Simulation summary

With DFT (LDA), we obtain for Sn<sub>2</sub>LiI<sub>5</sub> in C2 a cell volume (Z = 2) of 559.9 Å³ and a volume per atom of 34.99 Å³.
Calculations on MgSb4Se7 in P-3m1 with r²SCAN+rVV10 yield a cell volume (12 atoms) of 314.0 Å³.
Calculations on MoCrAs4 in Cm with DFT-r2SCAN yield a cell volume (12 atoms) of 192.9 Å³.
Calculations on luzonite-type In3GaAs4 in P-43m with PBE+D3 yield a cell volume of 221.9 Å³ and a number of formula units Z of 1.
Calculations on Ga<sub>3</sub>Ag<sub>3</sub>Mg<sub>2</sub> in Pmmm with DFT-r2SCAN yield a cell volume of 139.0 Å³, a number of atoms in the cell of 8 and a volume per atom of 17.37 Å³.
Calculations on ZrSSe in R3m with PBE+D3(BJ) yield a cell volume (hexagonal axes, 9 atoms) of 206.3 Å³ and a volume per atom of 22.92 Å³.
Calculations on Cd<sub>3</sub>Mg<sub>2</sub>Se<sub>2</sub>Te<sub>3</sub> in F222 with DFT-PBEsol yield a cell volume of 1255 Å³ and a number of atoms in the cell of 40.
Calculations on Sn<sub>6</sub>V<sub>6</sub>Y in P6/mmm with DFT-PBE yield a cell volume of 243.3 Å³ and a number of formula units Z of 1.
Calculations on MgCaSbI in R-3m with r²SCAN+rVV10 yield a cell volume (hexagonal axes, 24 atoms) of 793.4 Å³ and a volume per atom of 33.06 Å³.
Calculations on Al<sub>8</sub>As<sub>5</sub>Sb<sub>3</sub> in R3m with DFT-r2SCAN yield a cell volume (hexagonal axes) of 1213 Å³ and a number of atoms in the cell of 48.
With vdW-DF-cx, we obtain for MgGeSe<sub>2</sub> in P-3m1 a cell volume (4 atoms) of 89.55 Å³ and a volume per atom of 22.39 Å³.
With PET-OMat-S (machine-learned potential), we obtain for FeNiSbI in P3m1 (remark: doubtful: it relaxed to a cell whose proportions differ from the given one's by over 8%) a cell volume of 81.17 Å³, a number of formula units Z of 1 and a volume per atom of 20.29 Å³.
With r²SCAN+rVV10, we obtain for ZnCdK<sub>2</sub>P<sub>2</sub> in Pmm2 a cell volume of 154.4 Å³ and a number of atoms in the cell of 6.
Calculations on B2 RuHf with BEEF-vdW yield a cell volume of 34.36 Å³ and a number of formula units Z of 1.
Calculations on SmFeB4 in Pbam with DFT-r2SCAN yield a cell volume of 240.2 Å³ and a number of formula units Z of 4.
Calculations on Ni<sub>2</sub>Co<sub>3</sub>Ru in Pmmm with DFT-PBEsol yield a cell volume of 65.73 Å³, a number of formula units Z of 1 and a volume per atom of 10.96 Å³.